DFT results

Crystal & Symmetry & Method & Volume of the conventional unit cell [Å³] & Number of atoms in the cell \\
\hline
ZrMoTi$_6$S$_{16}$ & Immm & PBE & 963.3 & 48 \\